double perovskite Ba2ScSbO6, +2.25% biaxial strain in the (001) plane / DFT (r2SCAN) / lowest optical phonon frequency at Γ (imaginary shown as negative): 105.8 cm^-1 / relative permittivity ε_r (electronic contribution, averaged over directions): 4.211 / long-wavelength refractive index n_∞ averaged over polarisation directions: 2.052 / n_e − n_o: 0.008
Ag2CO3 (space group P21/m), -1.5% biaxial strain in the (010) plane / DFT (PBEsol) / lowest optical phonon frequency at Γ (imaginary shown as negative): 19.02 cm^-1
trigonal Ba2Ni3 (space group #164) / DFT (r2SCAN) / lowest optical phonon frequency at Γ (imaginary shown as negative): 25.14 cm^-1
monoclinic TiClBr3 (space group #9) / r2SCAN+D3(BJ) / lowest optical phonon frequency at Γ (imaginary shown as negative): 31.36 cm^-1
tetragonal BaCa2PBi (space group #99) / PET-MAD-S 1.6 (machine-learned potential) / lowest optical phonon frequency at Γ (imaginary shown as negative): 54.66 cm^-1
cubic WPtAgAl (space group #216) / hybrid DFT (HSE06) / lowest optical phonon frequency at Γ (imaginary shown as negative): 93.23 cm^-1
thortveitite-type Y2Si2O7, +0.75% biaxial strain in the (100) plane / DFT (PBEsol) / lowest optical phonon frequency at Γ (imaginary shown as negative): 111.6 cm^-1 / relative permittivity ε_r (electronic contribution, averaged over directions): 3.277 / long-wavelength refractive index n_∞ averaged over polarisation directions: 1.810 [experiment: unstrained Y2Si2O7 (phase not stated): refractive index = 1.744 (at 589 nm, greatest principal value)]
tetragonal MgNbPt2 (space group #123) / hybrid DFT (HSE06) / lowest optical phonon frequency at Γ (imaginary shown as negative): 90.41 cm^-1
rhombohedral TeS2 (space group #166), -3% biaxial strain in the (0001) plane, other dimensions held / vdW-DF3-opt2 / lowest optical phonon frequency at Γ (imaginary shown as negative): 128.1 cm^-1
trigonal Mg2SiO4 (space group #164), +3% biaxial strain in the (0001) plane / DFT (PBEsol) / lowest optical phonon frequency at Γ (imaginary shown as negative): 155.4 cm^-1 / relative permittivity ε_r (electronic contribution, averaged over directions): 2.881 / long-wavelength refractive index n_∞ averaged over polarisation directions: 1.697 / n_e − n_o: 0.014 [experiment: unstrained Mg2SiO4 (forsterite, Pnma): refractive index = 1.7, size of the birefringence = 0.035 (at 589 nm, gamma minus alpha)]
LuSb2O4Cl (space group P4/mmm) / DFT (r2SCAN) / lowest optical phonon frequency at Γ (imaginary shown as negative): 75.05 cm^-1 / κ_l,avg (300 K): 4.293 W/mK / phonon thermal conductivity perpendicular to the c-axis at 300 K: 5.806 W/mK / κ_L,c(300 K): 1.266 W/mK / average lattice thermal conductivity of the isotopically pure crystal at 300 K: 4.310 W/mK
YSeO (space group Cmce) / hybrid DFT (HSE06) / lowest optical phonon frequency at Γ (imaginary shown as negative): 72.47 cm^-1